Computed values

## monoclinic Sc3O5 (C2/m)
r2SCAN results
density: 4.03 g/cm³
energy above competing phases: 113 meV/atom
cohesive energy: 6.79 eV/atom

## zinc-blende cobalt monoxide (F-43m)
r²SCAN+U results
distance to the next valence band of its spin: 0.00 eV